DFT results

[Stillinger-Weber (force field)] cubic Zn4TeSe3 (space group P-43m, no. 215): volume of the conventional unit cell = 194.5 Å³, number of atoms in the cell = 8, volume per atom = 24.31 Å³